First-principles data

formula  symmetry  case  method  remark  result
BaSr₃Ti₄O₁₂  I4mm  interstitial lithium atom (Liᵢ)  a hydrogen-like model (on r²SCAN's band mass)  a hydrogen-like estimate  donor level below the CBM 0.00 eV; energy separation between the deepest defect level and the nearest band edge 0.00 eV
NZP-type BaTi₄(PO₄)₆  -  antimony replacing titanium (Sb_Ti)  r²SCAN, against HSE06's band edges  -  donor level below the CBM 1.11 eV; acceptor transition level relative to the valence band maximum 3.54 eV; energy separation between the deepest defect level and the nearest band edge 1.11 eV; peak emission energy E_em of the defect 2.67 eV; classical barrier for nonradiative carrier capture 1.96 eV
ordered In₀.₁₂₅Ga₀.₈₇₅As  F-43m  interstitial sodium atom (Naᵢ)  a hydrogen-like model (on r²SCAN's band mass)  a hydrogen-like estimate  donor level below the CBM 0.00 eV; energy separation between the deepest defect level and the nearest band edge 0.00 eV
cubic indium oxide  -  interstitial hydrogen atom (Hᵢ)  a hydrogen-like model (on r²SCAN's band mass)  a hydrogen-like estimate  donor level below the CBM 0.03 eV; energy separation between the deepest defect level and the nearest band edge 0.03 eV
HgBe4Te5  I-4  interstitial H  r²SCAN, against HSE06's band edges  -  donor level below the CBM 1.65 eV; acceptor transition level relative to the valence band maximum 0.89 eV; energy separation between the deepest defect level and the nearest band edge 0.89 eV; formation energy of interstitial H⁺ with the Fermi level at the valence band maximum 1.21 eV
Sr₂Zr₇O₁₆  R-3  interstitial chlorine atom (Clᵢ)  r²SCAN, against HSE06's band edges  -  donor level below the CBM 3.96 eV; acceptor transition level relative to the valence band maximum 1.71 eV; energy separation between the deepest defect level and the nearest band edge 1.71 eV
AgIn₂AsS₂  I-4m2  interstitial aluminum atom (Alᵢ)  a hydrogen-like model (on r²SCAN+rVV10's band mass)  a hydrogen-like estimate  donor level below the CBM 0.01 eV; energy separation between the deepest defect level and the nearest band edge 0.09 eV
CuPt-ordered In₀.₅Ga₀.₅P  R3m  interstitial hydrogen atom (Hᵢ)  r²SCAN, against HSE06's band edges  -  donor level below the CBM 0.40 eV; acceptor transition level relative to the valence band maximum 1.09 eV; energy separation between the deepest defect level and the nearest band edge 0.40 eV; E_f(H_i⁺) at the VBM referenced to H₂(g) 0.91 eV
As2S15  C2/c  P on S's site  r²SCAN+rVV10, against HSE06's band edges  -  donor level below the CBM 2.42 eV; acceptor transition level relative to the valence band maximum 1.52 eV; energy separation between the deepest defect level and the nearest band edge 1.22 eV
Sb8Se9S3  P-1  Pt on Sb's site  r²SCAN+rVV10, against HSE06's band edges  -  donor level below the CBM 1.00 eV; acceptor transition level relative to the valence band maximum 0.49 eV; energy separation between the deepest defect level and the nearest band edge 0.49 eV; peak emission energy E_em of the defect 0.65 eV; classical barrier for nonradiative carrier capture 0.31 eV
ordered Ga₀.₇₅Al₀.₂₅N  Cm  copper replacing gallium (Cu_Ga)  r²SCAN, against HSE06's band edges  -  donor level below the CBM 3.04 eV; deepest-level depth for Cu 1.62 eV; acceptor transition level relative to the valence band maximum 1.62 eV
Ca₅Ge₃O₁₁  P-1  lead replacing germanium (Pb_Ge)  r²SCAN, against HSE06's band edges  -  donor level below the CBM 4.40 eV; acceptor transition level relative to the valence band maximum 3.15 eV; energy separation between the deepest defect level and the nearest band edge 2.04 eV
ferroelectric orthorhombic hafnium oxide  -  interstitial nickel atom (Niᵢ)  r²SCAN, against HSE06's band edges  -  donor level below the CBM 2.16 eV; energy separation between the deepest defect level and the nearest band edge 2.61 eV; acceptor transition level relative to the valence band maximum 4.85 eV
ordered Cd₀.₂₅Zn₀.₇₅S  P-43m  interstitial cobalt atom (Coᵢ)  r²SCAN, against HSE06's band edges  -  donor level below the CBM 0.35 eV; energy separation between the deepest defect level and the nearest band edge 1.14 eV
MgCdZn₂Se₄  I-42m  interstitial arsenic atom (Asᵢ)  r²SCAN+rVV10, against HSE06's band edges  -  donor level below the CBM 1.34 eV; acceptor transition level relative to the valence band maximum 1.66 eV; energy separation between the deepest defect level and the nearest band edge 1.10 eV
CaTa₄O₁₁  P6₃22  interstitial hydrogen atom (Hᵢ)  r²SCAN, against HSE06's band edges  -  donor level below the CBM 0.77 eV; acceptor transition level relative to the valence band maximum 4.33 eV; energy separation between the deepest defect level and the nearest band edge 0.77 eV; E_f(H_i⁺) at the VBM referenced to H₂(g) -2.42 eV
BeAl₂SiP₄  Pc  boron replacing silicon (B_Si)  r²SCAN, against HSE06's band edges  -  donor level below the CBM 2.04 eV
Sr₃Ga₂O₆  I4/mmm  copper replacing strontium (Cu_Sr)  r²SCAN, against HSE06's band edges  -  donor level below the CBM 1.66 eV; acceptor transition level relative to the valence band maximum 2.45 eV; energy separation between the deepest defect level and the nearest band edge 1.19 eV
ordered Mg₀.₇₅Hg₀.₂₅Te  P-43m  germanium replacing tellurium (Ge_Te)  r²SCAN+rVV10, against HSE06's band edges  -  donor level below the CBM 1.10 eV; acceptor transition level relative to the valence band maximum 1.17 eV; energy separation between the deepest defect level and the nearest band edge 0.88 eV; peak emission energy E_em of the defect 0.00 eV; classical barrier for nonradiative carrier capture 0.01 eV
rhombohedral arsenic telluride  -  interstitial chlorine atom (Clᵢ)  r²SCAN+rVV10, against HSE06's band edges  relaxed again to a volume 9% larger than its try's  donor level below the CBM 0.17 eV; energy separation between the deepest defect level and the nearest band edge 0.17 eV
In₆WO₁₂  R-3  fluorine replacing oxygen (F_O)  r²SCAN, against HSE06's band edges  -  donor level below the CBM 0.21 eV; energy separation between the deepest defect level and the nearest band edge 0.21 eV
chalcopyrite BeSnP₂  -  interstitial nickel atom (Niᵢ)  r²SCAN, against HSE06's band edges  -  donor level below the CBM 1.38 eV; energy separation between the deepest defect level and the nearest band edge 0.26 eV
Ba₃Sc₄O₉  R-3m  interstitial copper atom (Cuᵢ)  r²SCAN, against HSE06's band edges  -  donor level below the CBM 1.00 eV; acceptor transition level relative to the valence band maximum 3.95 eV; energy separation between the deepest defect level and the nearest band edge 1.82 eV
cinnabar (mercury sulfide)  P3₂21  interstitial hydrogen atom (Hᵢ)  r²SCAN+rVV10, against HSE06's band edges  -  donor level below the CBM 0.23 eV; acceptor transition level relative to the valence band maximum 1.98 eV; energy separation between the deepest defect level and the nearest band edge 0.23 eV